Calculated properties

With r²SCAN, we obtain for BaSc4O6 in Cmcm a transparency bandwidth above the lowest plasmon energy of 2.99 eV, a width of the hyperbolic energy window of 0.22 eV, a metric chroma (C*) of 36, a lightness L* of 44, a redness (a*) of 18 and a CIELAB b* of 32.
Calculations on Li4CuZnGe2 in P-4m2 with r²SCAN+rVV10 yield a transparency bandwidth above the lowest plasmon energy of 0.28 eV, a width of the hyperbolic energy window of 0.00 eV, a metric chroma (C*) of 21, a lightness L* of 58, a redness (a*) of -9 and a CIELAB b* of -19.